First-principles data

crystal	space group	theory	result
Ho-Co-Al compound Ho₂Co₂Al	Immm	r²SCAN	Ho 5d PDOS per atom integrated over occupied states 2.2; occupied Ho 5d band centre relative to EF -2.17 eV; Co 3d PDOS per atom integrated over occupied states 7.9; occupied Co 3d band centre relative to EF -1.91 eV; Al 3p PDOS per atom integrated over occupied states 2.4; occupied Al 3p band centre relative to EF -2.57 eV
Ca2Ni3PtSb4	P-4m2	r²SCAN	Ni 3d PDOS per atom integrated over occupied states 9.0; occupied Ni 3d band centre relative to EF -1.89 eV; Pt 5d PDOS per atom integrated over occupied states 9.2; occupied Pt 5d band centre relative to EF -3.63 eV; Sb 5s PDOS per atom integrated over occupied states 1.7; occupied Sb 5s band centre relative to EF -10.01 eV
Mn-Co-Sn compound MnCoSn₄	I422	r²SCAN	Mn 3d PDOS per atom integrated over occupied states 5.8; occupied Mn 3d band centre relative to EF -2.79 eV; Co 3d PDOS per atom integrated over occupied states 7.9; occupied Co 3d band centre relative to EF -2.20 eV; Sn 5s PDOS per atom integrated over occupied states 1.5; occupied Sn 5s band centre relative to EF -7.29 eV
Sc₂Zn₃Ge (scandium zinc germanide)	Pmm2	r²SCAN	Sc 3d PDOS per atom integrated over occupied states 2.2; occupied Sc 3d band centre relative to EF -1.80 eV; Zn 3d PDOS per atom integrated over occupied states 9.9; occupied Zn 3d band centre relative to EF -7.55 eV; Ge 4s PDOS per atom integrated over occupied states 1.5; occupied Ge 4s band centre relative to EF -9.23 eV
KPb2Br5	I4/mcm	r2SCAN+rVV10	K 3p PDOS per atom integrated over occupied states 6.0; occupied K 3p band center relative to the valence band maximum -12.23 eV; Pb 6s PDOS per atom integrated over occupied states 2.0; occupied Pb 6s band center relative to the valence band maximum -6.39 eV; Pb 6p PDOS per atom integrated over occupied states 1.4; Br 4p PDOS per atom integrated over occupied states 5.5
Ba₂Mg₂B₂TeO₁₀	Cmce	r²SCAN	Ba 5p PDOS per atom integrated over occupied states 5.9; occupied Ba 5p band center relative to the valence band maximum -10.31 eV; B 2p PDOS per atom integrated over occupied states 1.1; occupied B 2p band center relative to the valence band maximum -4.59 eV; Te 5s PDOS per atom integrated over occupied states 0.7; occupied Te 5s band center relative to the valence band maximum -9.29 eV
La₅N₄F	Immm	r²SCAN	La 5d PDOS per atom integrated over occupied states 1.5; occupied La 5d band centre relative to EF -2.62 eV; La 4f PDOS per atom integrated over occupied states 0.2; occupied La 4f band centre relative to EF -2.49 eV; N 2p PDOS per atom integrated over occupied states 3.9; occupied N 2p band centre relative to EF -2.83 eV
Ba₄RhO₆ (barium rhodium oxide)	I4/mmm	r²SCAN	Ba 5p PDOS per atom integrated over occupied states 5.9; occupied Ba 5p band centre relative to EF -11.52 eV; Rh 4d PDOS per atom integrated over occupied states 7.0; occupied Rh 4d band centre relative to EF -3.59 eV; O 2p PDOS per atom integrated over occupied states 5.2; occupied O 2p band centre relative to EF -2.27 eV
CsRb2TeF	P4/mmm	r2SCAN+rVV10	Te 5p PDOS per atom integrated over occupied states 5.3; occupied Te 5p band center relative to the valence band maximum -0.51 eV; F 2p PDOS per atom integrated over occupied states 5.9; occupied F 2p band center relative to the valence band maximum -4.16 eV
Ta-Mn-Ru-Ga compound TaMnRuGa	F4̄3m	r²SCAN	Ga 4s PDOS per atom integrated over occupied states 1.1; occupied Ga 4s band centre relative to EF -7.82 eV; Ga 4p PDOS per atom integrated over occupied states 2.6; occupied Ga 4p band centre relative to EF -3.76 eV
Nd-Zn compound NdZn₃	Pnma	r²SCAN	Nd 5d PDOS per atom integrated over occupied states 3.0; occupied Nd 5d band centre relative to EF -1.87 eV; Zn 3d PDOS per atom integrated over occupied states 10; occupied Zn 3d band centre relative to EF -7.24 eV
La5CrPb3	P-62m	r²SCAN	La 5d PDOS per atom integrated over occupied states 2.1; occupied La 5d band centre relative to EF -1.49 eV; La 4f PDOS per atom integrated over occupied states 0.1; occupied La 4f band centre relative to EF -1.12 eV; Cr 3d PDOS per atom integrated over occupied states 4.8; occupied Cr 3d band centre relative to EF -1.95 eV
VMoGaC (vanadium molybdenum gallium carbide)	P6̄m2	r²SCAN	Ga 4p PDOS per atom integrated over occupied states 2.2; occupied Ga 4p band centre relative to EF -3.62 eV; C 2p PDOS per atom integrated over occupied states 3.2; occupied C 2p band centre relative to EF -5.25 eV
C₁₇H₁₀N₄O₅	C2/c	r2SCAN+rVV10	N 2p PDOS per atom integrated over occupied states 3.2; occupied N 2p band center relative to the valence band maximum -4.90 eV
Eu2OI2	Ibam	r2SCAN+rVV10	Eu 5d PDOS per atom integrated over occupied states 1.0; occupied Eu 5d band centre relative to EF -4.92 eV; Eu 4f PDOS per atom integrated over occupied states 6.9; occupied Eu 4f band centre relative to EF -0.29 eV; O 2p PDOS per atom integrated over occupied states 4.8; occupied O 2p band centre relative to EF -4.54 eV
La3CuZn2	P4/mmm	r²SCAN	La 5d PDOS per atom integrated over occupied states 2.6; occupied La 5d band centre relative to EF -1.67 eV; La 4f PDOS per atom integrated over occupied states 0.2; occupied La 4f band centre relative to EF -1.10 eV; Cu 3d PDOS per atom integrated over occupied states 9.7; occupied Cu 3d band centre relative to EF -3.01 eV
Sr₂LuCrO₆ (strontium lutetium chromium oxide)	C2/m	r2SCAN+U	Lu 5d PDOS per atom integrated over occupied states 1.4; occupied Lu 5d band center relative to the valence band maximum -3.03 eV; Lu 4f PDOS per atom integrated over occupied states 14; occupied Lu 4f band center relative to the valence band maximum -1.99 eV; Cr 3d PDOS per atom integrated over occupied states 3.8; occupied Cr 3d band center relative to the valence band maximum -3.92 eV
AgMgInF₆ (silver magnesium indium fluoride)	P4₂nm	r²SCAN	Ag 4d PDOS per atom integrated over occupied states 9.9; occupied Ag 4d band center relative to the valence band maximum -0.82 eV; In 5s PDOS per atom integrated over occupied states 0.4; occupied In 5s band center relative to the valence band maximum -7.00 eV; In 5p PDOS per atom integrated over occupied states 0.5; occupied In 5p band center relative to the valence band maximum -5.31 eV
VRhSi (vanadium rhodium silicide)	Pnma	r²SCAN	V 3d PDOS per atom integrated over occupied states 3.9; occupied V 3d band centre relative to EF -1.59 eV; Rh 4d PDOS per atom integrated over occupied states 8.4; occupied Rh 4d band centre relative to EF -3.38 eV; Si 3p PDOS per atom integrated over occupied states 2.9; occupied Si 3p band centre relative to EF -3.89 eV
La-Co-Ir compound La₆CoIr₂	P2₁/c	r²SCAN	La 5d PDOS per atom integrated over occupied states 2.2; occupied La 5d band centre relative to EF -1.85 eV; La 4f PDOS per atom integrated over occupied states 0.2; occupied La 4f band centre relative to EF -1.83 eV; Co 3d PDOS per atom integrated over occupied states 8.0; occupied Co 3d band centre relative to EF -1.71 eV
K₂Mo₄O₁₃ (potassium molybdenum oxide)	P1̄	r²SCAN	K 3p PDOS per atom integrated over occupied states 6.0; occupied K 3p band center relative to the valence band maximum -10.61 eV; Mo 4d PDOS per atom integrated over occupied states 3.4; occupied Mo 4d band center relative to the valence band maximum -3.62 eV; O 2p PDOS per atom integrated over occupied states 4.7; occupied O 2p band center relative to the valence band maximum -1.97 eV
Ba3Zn2Al2	Pbcm	r²SCAN	Ba 5p PDOS per atom integrated over occupied states 6.0; occupied Ba 5p band centre relative to EF -14.09 eV; Zn 3d PDOS per atom integrated over occupied states 10; occupied Zn 3d band centre relative to EF -7.33 eV; Al 3p PDOS per atom integrated over occupied states 3.4; occupied Al 3p band centre relative to EF -1.37 eV
Ce3NdPm2N6	C2/m	r²SCAN	Pm 5d PDOS per atom integrated over occupied states 1.5; occupied Pm 5d band centre relative to EF -2.69 eV; N 2p PDOS per atom integrated over occupied states 4.0; occupied N 2p band centre relative to EF -2.78 eV
Ti-V-Ga compound TiVGa₂	P4/mmm	r²SCAN	Ti 3d PDOS per atom integrated over occupied states 3.0; occupied Ti 3d band centre relative to EF -1.73 eV; V 3d PDOS per atom integrated over occupied states 3.9; occupied V 3d band centre relative to EF -1.67 eV; Ga 4s PDOS per atom integrated over occupied states 1.1; occupied Ga 4s band centre relative to EF -7.25 eV